First-principles data

Task: estimate the BLYP result for W2CrOsO12 (space group Imm2).
Answer: unit cell volume 445.6 Å³ and number of formula units Z 2